Within r2SCAN, LaPd₄Ga₂Al (R3̄m, no. 166) is found to have a unit cell volume (hexagonal axes) of 423.8 Å³ and a number of atoms in the cell of 24.

Within HSE06, PbSiTeO₆ (P312, no. 149) is found to have a unit cell volume (9 atoms) of 117.7 Å³ and a volume per atom of 13.08 Å³.

Within r2SCAN, Mn₅Ni₈Sn₃ (R3̄m, no. 166) is found to have a unit cell volume (hexagonal axes) of 641.3 Å³ and a number of formula units Z of 3.

In₅GaSb₅As (P3m1, no. 156) was studied in PBEsol+D3, where its unit cell volume equals 380.7 Å³ and its number of formula units Z equals 1.

Sr₃InO (Pm3̄m, no. 221) was studied in rSCAN, where its unit cell volume equals 140.8 Å³ and its number of formula units Z equals 1.

Within LDA, MgB2C2 (Pnnm) is found to have a unit cell volume (10 atoms) of 88.84 Å³.

Cd₃GaN (Pm3̄m, no. 221) was studied in PET-OMat-S (machine-learned potential), where its unit cell volume equals 101.0 Å³ and its number of atoms in the cell equals 5.

Within r2SCAN, CaIrIn₄ (Pmma, no. 51) is found to have a unit cell volume of 278.0 Å³ and a number of formula units Z of 2.